DFT results

We ran GGA-PBEsol on MgNb2O6 (magnesium niobium oxide) [C2, no. 5] and found that its cell volume is 223.6 Å³, its number of formula units Z is 2 and its volume per atom is 12.42 Å³.
We ran revTPSS on YBiV2O8 [I-4m2] and found that its cell volume (Z = 2) is 336.6 Å³.